r2SCAN+U run on Na2BaNpF8 [#119] finished: opposite-spin valence band edge below the VBM = 1.91 eV, CBM offset between the two spin channels = 1.00 eV
r2SCAN+U run on magnetoplumbite-type barium hexaferrite finished: opposite-spin valence band edge below the VBM = 0.36 eV, CBM offset between the two spin channels = 0.33 eV
r2SCAN+rVV10 run on C12H8Cu3N14O6 [#2] finished: opposite-spin valence band edge below the VBM = 0.32 eV, CBM offset between the two spin channels = 1.33 eV
r2SCAN+U run on RbAgCeBr5 [#15] finished: opposite-spin valence band edge below the VBM = 0.55 eV, CBM offset between the two spin channels = 0.87 eV
r²SCAN run on Cr2FeAl [F-43m] finished: opposite-spin valence band edge below the VBM = 0.12 eV, CBM offset between the two spin channels = 0.47 eV
r2SCAN+rVV10 run on Tl2CdUS4 [P2/m] finished: opposite-spin valence band edge below the VBM = 0.99 eV, CBM offset between the two spin channels = 0.43 eV
r2SCAN+rVV10 run on Rb2BaUSe4 [#10] finished: opposite-spin valence band edge below the VBM = 0.94 eV, CBM offset between the two spin channels = 0.99 eV
r2SCAN+U run on KV(HPO3)2 [#36] finished: opposite-spin valence band edge below the VBM = 1.64 eV, CBM offset between the two spin channels = 1.27 eV
r2SCAN+U+rVV10 run on V3SIBr6 [#8] finished: opposite-spin valence band edge below the VBM = 0.45 eV, CBM offset between the two spin channels = 1.13 eV
r2SCAN+rVV10 run on C20H20Cl4CuN14 [#2] finished: opposite-spin valence band edge below the VBM = 0.40 eV, CBM offset between the two spin channels = 0.00 eV
r2SCAN+U run on MnCr3(PO4)6 [#1] finished: opposite-spin valence band edge below the VBM = 0.37 eV, CBM offset between the two spin channels = 1.85 eV
r2SCAN+U run on Sr3LaCr2Mo2O12 [#6] finished: opposite-spin valence band edge below the VBM = 0.80 eV, CBM offset between the two spin channels = 0.95 eV
r²SCAN run on MgPaUO6 [#163] finished: opposite-spin valence band edge below the VBM = 1.53 eV, CBM offset between the two spin channels = 0.01 eV
r2SCAN+U run on Cu2ScCrO4 [#164] finished: opposite-spin valence band edge below the VBM = 0.08 eV, CBM offset between the two spin channels = 0.53 eV
r2SCAN+rVV10 run on KCeSiSe4 [P21] finished: opposite-spin valence band edge below the VBM = 1.01 eV, CBM offset between the two spin channels = 0.66 eV